K4Ru2OBr10 in I4/mmm, no. 139
functional: r²SCAN+rVV10
hole effective mass mh* in the (001) plane: 1.7 m0

hexagonal YbCu5 in P6/mmm
functional: DFT (r2SCAN)
R(450 nm): 57 %
R(550 nm): 65 %
R(633 nm): 70 %
R(650 nm): 73 %

cubic TaC
functional: r²SCAN+rVV10, corrected for spin-orbit coupling
formation energy from the elements: -0.71 eV per atom
measured: formation enthalpy = -142.7 kJ/mol (298.15 K)

Y2Ru3Si5 in P4/mnc
functional: DFT (r2SCAN)
closest Ru–Si contact distance: 2.39 angstrom
closest Y–Si contact distance: 2.82 angstrom

Mg2Ni3In2 in R-3m, no. 166
functional: DFT (r2SCAN)
In NQCC (absolute value): 189 MHz
highest In NQR frequency: 31.5 MHz

Sc3Ni4Zn4 in Immm, no. 71
functional: DFT (r2SCAN)
Sc 3d projected DOS at the Fermi level (states/eV per Sc atom): 0.76
Ni 3d projected DOS at the Fermi level (states/eV per Ni atom): 0.34
Zn 3d projected DOS at the Fermi level (states/eV per Zn atom): 0.009

Y4Si2O7S3 in I41/amd, no. 141, yttrium-site chromium, 16g site at (0.17, 0.42, 0.88), under growth conditions most favorable to the defect
functional: r²SCAN with HSE06 band edges
formation energy with the Fermi level at midgap: 2.23 eV

Y4GaThS4 in I4/m, no. 87
functional: DFT (PBEsol)
bulk modulus B0: 95 GPa